Simulation summary

| formula | space group | method | electronic heat capacity coefficient γ [mJ/(mol K²)] |
|---|---|---|---|
| Ta4NiAl | I422 | PBEsol+DMFT | 17.058 |